Calculated properties

Compound; Method; Calculated G₀W₀ quasiparticle band gap [eV]
scheelite calcium tungstate; G0W0@r²SCAN; 6.53